SrPtGa$_{2}$ intermetallic (space group Cmcm) by r²SCAN → mean Bader atomic volume of strontium 19.5 Å^3, mean Bader atomic volume of platinum 26.3 Å^3, mean Bader atomic volume of gallium 20.4 Å^3
NbPt$_{2}$ intermetallic (space group Immm), (110) surface, slab thickness = 6.8 Å by HISS → near-Fermi-level density of states (DOS, window half-width ≈ 0.2 eV) 0.415 states/eV per atom
Ag3InAl2Se6 (space group I-4), Se vacancy, site 8g at 0.23 0.26 0.12 by HSE → ε(+2/0) − E$_{v}$ 0.55 eV, E$_{c}$ − ε(+2/0) 1.26 eV, ε(0/-1) − E$_{v}$ 1.70 eV, E$_{c}$ − ε(0/-1) 0.10 eV
TiS$_{2}$ (titanium disulphide) (space group R3m) by r2SCAN+D3(BJ) → minimum optical phonon frequency ω$_{min}$ at the Γ point (imaginary modes negative) 128.4 1/cm
Y2ZnPdO6 (space group P21/c) by r²SCAN → density-of-states mass of conduction electrons 4.0 m_e, conduction-band effective DOS at room temperature 2e+20 cm⁻³, CB1–CB2 separation 0.00 eV, effective mass of holes 2.5 m_e, hole density-of-states effective mass 3.3 m_e, N$_{V}$ (300 K) 1.5e+20 cm⁻³
Sc$_{2}$Zr$_{2}$N$_{3}$ (scandium zirconium nitride), (001) thin film, thickness ≈ 11 Å, indices referred to the ordered cell, Hf substituted for the outermost Zr by mBEEF → WF 3.69 eV
NbVB (niobium vanadium boride) (space group I4/mmm), neutral vacant B site, 30-atom supercell, referenced to the pure elements by GGA-PBEsol → formation energy E$_{f}$ 3.41 eV
2H-molybdenum(IV) selenide by r²SCAN → average volume per atom 21.7 Å^3/atom
Zr4ZnC2 (space group Cmcm) by r²SCAN → Zr 4d projected DOS at the Fermi level (states/eV per Zr atom) 0.66, Zn 3d projected DOS at the Fermi level (states/eV per Zn atom) 0.026, C 2p projected DOS at the Fermi level (states/eV per C atom) 0.10
LuMoO4 (space group C2/c) by HSE → computed band-gap energy 1.52 eV
monoclinic tantalum trisulphide (space group P2$_{1}$/m) by r2SCAN+rVV10 → average vibrational frequency of the tantalum atoms 140 1/cm, average vibrational frequency of the sulfur atoms 287 1/cm
Cu2CdSnTe4 (space group I-42m) by r2SCAN+SOC (remark: The undoped crystal's own electrons and holes change the coefficient by 10 μV/K or more up to 10¹⁹ per cm³ at 300 K, up to 10²⁰ at 600 K and up to 10²⁰ at 900 K, and the second set's often at heavier doping and lower temperature too. Those values, of which some even have their sign reversed, hang on the gap, and on giving electrons and holes the same relaxation time. r2SCAN usually makes a gap too narrow. HSE06 gives these bands a gap of 0.51 eV) → S$_{a}$ (undoped, 300 K) -95 μV/K, S$_{a}$ (undoped, 600 K) -72 μV/K, S$_{a}$ (undoped, 900 K) -56 μV/K, undoped c-axis Seebeck coefficient at room temperature -62 μV/K, undoped c-axis Seebeck coefficient at 600 K -36 μV/K, undoped c-axis Seebeck coefficient at 900 K -11 μV/K
WFeRh$_{2}$ intermetallic (space group I4/mmm) by r²SCAN → total magnetic moment per atom 0.70 μB/atom
Ir$_{2}$S$_{7}$ (iridium sulfide) (space group Pmmn) by G₀W₀@r2SCAN (with r2SCAN's spin-orbit coupling added) → computed E$_{g}$^dir (G0W0+SOC) 1.92 eV, computed E$_{g}$,dir − E$_{g}$ (G0W0+SOC) 0.04 eV
LaIr$_{2}$Ga$_{3}$ intermetallic (space group Cmcm) by r²SCAN → CIELAB lightness 77, CIE 1976 a* coordinate 0.00, b* value 10, C* (CIELAB color) 10
KLi$_{2}$VSi$_{4}$O$_{12}$ (space group C2) by HSE → computed E$_{g}$ (direct) 4.73 eV